When BeZn2AsP (R3m) is calculated with r²SCAN, the volume is 18 Å³/atom. When MoO3·H2O (No. 8) is calculated with r2SCAN+U+rVV10, the volume is 11 Å³/atom.